First-principles data

DFT-r2SCAN gives rubidium metaborate (R-3c) (evaluated at temperature T = 300 K) a volumetric heat capacity at constant volume of 1.70 MJ/(m³ K) and a cubic-to-harmonic force ratio in percent at classical thermal displacements of 15.